Computed values

Al2In4PSb5 (No. 156) by LDA => cell volume (12 atoms) 364.5 Å³, volume per atom 30.38 Å³
Ir3Ru3MoTa (No. 187) by r2SCAN+D3(BJ) => cell volume 113.9 Å³, number of atoms in the cell 8
PbBaGeO4 (No. 19) by HSE => cell volume (Z = 4) 494.2 Å³
C49 ZrSi2 by GGA-PBEsol => cell volume 196.0 Å³, number of atoms in the cell 12
In4AgTi5 (No. 123) by r²SCAN => cell volume 185.5 Å³, number of atoms in the cell 10
Rb2KZrOF5 (I4mm) by r²SCAN => cell volume (Z = 2) 383.3 Å³
ReB3 (No. 166) by PET-OMat-S (machine-learned potential) => cell volume (hexagonal axes, 24 atoms) 221.1 Å³
NiNa2O2 (No. 12) by r2SCAN+rVV10 => cell volume (10 atoms) 113.9 Å³
Zn2Cd2Se2TeS (No. 156) by PET-MAD-S 1.6 (machine-learned potential) => cell volume 209.7 Å³, number of formula units Z 1, volume per atom 26.21 Å³
TiCaN2 (No. 59) by PET-OMat-S (machine-learned potential) => cell volume 109.0 Å³, number of formula units Z 2
Rb2O (Pnma) by r2SCAN+rVV10 => cell volume (Z = 4) 275.4 Å³
Hg5O3Br (No. 2) by r2SCAN+rVV10 => cell volume 358.9 Å³, number of atoms in the cell 18
CsBrCl2 (P63/mmc) by LDA => cell volume (8 atoms) 366.5 Å³, volume per atom 45.81 Å³
Ta6CN5 (P-31m) by SCAN+rVV10 => cell volume (12 atoms) 126.3 Å³, volume per atom 10.53 Å³
VTiHf2O8 (No. 12) by GGA-PBEsol => cell volume (24 atoms) 268.6 Å³
ZnPdCoO4 (No. 74) by r²SCAN => cell volume (28 atoms) 294.1 Å³